{"formula": "Ca4 Mn5 P5", "sg": "Amm2", "xc": "DFT-PBE", "remark": "another spin order may be lower", "net magnetic moment per formula unit [μB]": 11.41}
{"formula": "Ti5Ni4", "sg": "P63/mcm", "xc": "DFT-r2SCAN", "net magnetic moment per formula unit [μB]": 0.00}
{"formula": "C1 Dy2 F2", "sg": "P-3m1", "xc": "DFT-HSE06", "remark": "other calculations of this phase find no net moment", "net magnetic moment per formula unit [μB]": 10.0}
{"formula": "Au1 Ca1", "sg": "Pm-3m", "xc": "DFT-PBE", "net magnetic moment per formula unit [μB]": 0.00}
{"formula": "La1 Lu1 S3", "sg": "Pnma", "xc": "DFT-r2SCAN", "net magnetic moment per formula unit [μB]": 0.00}
{"formula": "Ac1 F1 O1", "sg": "R-3m", "xc": "DFT-r2SCAN", "net magnetic moment per formula unit [μB]": 0.00}
{"formula": "L11 CuNi", "sg": "R-3m", "xc": "rVV10", "net magnetic moment per formula unit [μB]": 0.00}
{"formula": "F6 In1 Pd1", "sg": "P-1", "xc": "DFT-r2SCAN", "net magnetic moment per formula unit [μB]": 0.00}
{"formula": "I3 La2", "sg": "C2/m", "xc": "r2SCAN+rVV10", "net magnetic moment per formula unit [μB]": 0.00}
{"formula": "Ni1 Pd1", "sg": "R-3m", "xc": "DFT-PBE", "net magnetic moment per formula unit [μB]": 1.00}
{"formula": "Au1 I4 Li1", "sg": "P-1", "xc": "DFT-HSE06", "net magnetic moment per formula unit [μB]": 0.00}
{"formula": "B2 O4 Zn1", "sg": "I-42d", "xc": "r2SCAN+rVV10", "net magnetic moment per formula unit [μB]": 0.00}
{"formula": "Ac1 Ni1 O6 Os1", "sg": "P312", "xc": "r2SCAN+U", "net magnetic moment per formula unit [μB]": 0.00}
{"formula": "Cu2 Hg1 S2", "sg": "C2/m", "xc": "r2SCAN+rVV10", "net magnetic moment per formula unit [μB]": 0.00}
{"formula": "Co4 Ni1 Pd5", "sg": "P2/m", "xc": "DFT-r2SCAN", "remark": "another spin order may be lower", "net magnetic moment per formula unit [μB]": 10.63}
{"formula": "Bi1 Ni1 Se1", "sg": "P213", "xc": "r2SCAN+rVV10", "net magnetic moment per formula unit [μB]": 0.00}